Simulation summary

Crystal	Space group	Method	Result
trigonal BeS	No. 164	r²SCAN+rVV10	d_NN(Be–S) 2.08 Å
trigonal ordered YNiI0.5Br0.5	No. 156	r²SCAN+rVV10	Ni–Ni nearest-neighbor distance 2.30 Å; d_NN(Y–Ni) 2.86 Å; d_NN(Y–Br) 2.97 Å; d_NN(Y–I) 3.14 Å
B1 InN	-	r2SCAN	d_NN(In–N) 2.33 Å
orthorhombic V5Ni	No. 65	r2SCAN	V–V nearest-neighbor distance 2.50 Å; d_NN(V–Ni) 2.53 Å
monoclinic HfTaNiSi2	No. 12	r2SCAN	d_NN(Ni–Si) 2.23 Å; d_NN(Ta–Si) 2.64 Å; d_NN(Hf–Si) 2.65 Å
monoclinic BaSiO3	No. 15	r2SCAN	d_NN(Si–O) 1.59 Å; d_NN(Ba–O) 2.66 Å
orthorhombic Sc3FeC3	No. 63	r2SCAN	d_NN(Fe–C) 1.79 Å; d_NN(Sc–C) 2.20 Å
Ca2LaGa4	Immm	r2SCAN	Ga–Ga nearest-neighbor distance 2.49 Å; d_NN(Ca–Ga) 3.14 Å; d_NN(La–Ga) 3.33 Å
monoclinic Sc2SnTe4	No. 12	r²SCAN+rVV10	d_NN(Sc–Te) 2.88 Å; d_NN(Sn–Te) 3.15 Å
V2IrPd3	Pmm2	r2SCAN	d_NN(V–Ir) 2.61 Å; d_NN(V–Pd) 2.67 Å; d_NN(Ir–Pd) 2.70 Å
orthorhombic Ti3Ir2CuGa2Al	No. 38	r2SCAN	d_NN(Cu–Al) 2.48 Å; d_NN(Cu–Ga) 2.49 Å; d_NN(Ir–Al) 2.59 Å; d_NN(Ti–Ir) 2.66 Å
orthorhombic NaCdAsO4	No. 62	r2SCAN	d_NN(As–O) 1.68 Å; d_NN(Cd–O) 2.24 Å; d_NN(Na–O) 2.36 Å
triclinic C18H12CuIN6S2	No. 2	r²SCAN+rVV10	d_NN(C–H) 1.08 Å; d_NN(C–N) 1.32 Å; C–C nearest-neighbor distance 1.38 Å; d_NN(C–S) 1.77 Å; d_NN(Cu–N) 1.99 Å; d_NN(Cu–I) 2.65 Å
hexagonal LaMnGe3	No. 194	r2SCAN	Ge–Ge nearest-neighbor distance 2.57 Å; d_NN(Mn–Ge) 2.59 Å; d_NN(La–Ge) 3.13 Å
ZrTaS4	C2/m	r²SCAN+rVV10	d_NN(Ta–S) 2.46 Å; d_NN(Zr–S) 2.55 Å
trigonal Pt3Ag2	No. 164	r2SCAN	Ag–Ag nearest-neighbor distance 2.77 Å; Pt–Pt nearest-neighbor distance 2.77 Å
monoclinic FrAuCl4	No. 15	r²SCAN+rVV10	d_NN(Au–Cl) 2.29 Å; d_NN(Fr–Cl) 3.56 Å
rhombohedral Y8NSe4S3	No. 166	r2SCAN	d_NN(Y–N) 2.50 Å; d_NN(Y–S) 2.70 Å; d_NN(Y–Se) 2.88 Å
monoclinic CaHf5N6	No. 12	r2SCAN	d_NN(Hf–N) 2.22 Å; d_NN(Ca–N) 2.34 Å
orthorhombic Nb3Rh2Ir3	No. 71	r2SCAN	d_NN(Nb–Rh) 2.69 Å; d_NN(Nb–Ir) 2.75 Å
Tl2SnF4	P21/m	r2SCAN	d_NN(Sn–F) 2.04 Å; d_NN(Tl–F) 2.52 Å
triclinic C22H18CuLu2N2O18	No. 2	r²SCAN+rVV10	d_NN(Lu–O) 2.20 Å
rhombohedral Sc4PdInAl2	No. 166	r2SCAN	d_NN(Sc–Pd) 2.82 Å; d_NN(Sc–Al) 2.88 Å; d_NN(Sc–In) 3.00 Å
Rb6RhF12	P-1	r2SCAN	d_NN(Rh–F) 1.90 Å; F–F nearest-neighbor distance 1.96 Å; d_NN(Rb–F) 2.58 Å